First-principles data

monoclinic Cu4Mg4NiO9(80-1) surface in C2/m, #12, slab: large; the study of adsorption in HSE06+D4 (starting from r²SCAN's structures); energy of adsorption of OH from the D4-corrected HSE06 hybrid functional: 1.61 eV